Pm-3m RbCaF3(100) on P63/mmc MoTe2(0001) was studied in r²SCAN+rVV10 with HSE06 band edges, where its valence band offset (film relative to the substrate) equals -3.22 eV and its conduction band offset (film relative to the substrate) equals 4.29 eV.
Fm-3m CaF2(111) on Cmcm MgTi2O5(001) was studied in r²SCAN+rVV10 with HSE06 band edges, where its valence band offset (film relative to the substrate) equals -3.24 eV and its conduction band offset (film relative to the substrate) equals 1.80 eV.
Within r²SCAN+rVV10 with HSE06 band edges, MgH<sub>2</sub>(100) grown on GdGaO<sub>3</sub>(100) (remark: 4f levels left out) is found to have a valence band offset (film relative to the substrate) of 0.71 eV and a conduction band offset (film relative to the substrate) of -0.23 eV.
Within r²SCAN+rVV10 with HSE06 band edges, c-BN(110) grown on hexagonal MoTe<sub>2</sub>(0001) is found to have a valence band offset (film relative to the substrate) of -2.78 eV and a conduction band offset (film relative to the substrate) of 1.80 eV.